Simulation summary

MgZnS2 (space group Pmc21), uniaxially strained by -1.2% along [010] by hybrid DFT (HSE06) => maximum first-shell bond length around sulfur 2.450 angstrom, average transverse strain 0.392 %
Tl3Ga3SeS2Te3 (space group P1), P = 3 GPa by rVV10 => maximum first-shell bond length around sulfur 2.287 angstrom, relative volume change -14.44 %
Zn2Cd2SSeTe2 (space group Amm2), (001) biaxial strain, ε = -0.8% by DFT (PBEsol) => maximum first-shell bond length around sulfur 2.547 angstrom, strain perpendicular to the (001) plane 1.020 %